Simulation summary

compound	symmetry	system	method	longest Y–neighbour distance in the first coordination sphere [angstrom]	ε⊥ (normal to the (001) plane) [%]
Y₅Nb₂O₁₂	C2/m	biaxial ε∥ = -2%, (001) plane	r2SCAN meta-GGA	2.471	1.705